Simulation summary

* ThZr5Ni2 (Amm2, #38): r2SCAN with the coupling to phonons γ (r2SCAN) 54.51 mJ/(mol K²)
* MgAl2 (Fd-3m, #227): r2SCAN with the coupling to phonons γ (r2SCAN) 3.52 mJ/(mol K²)
* Ti2NbC3 (P-3m1, #164): r2SCAN with the coupling to phonons γ (r2SCAN) 5.60 mJ/(mol K²)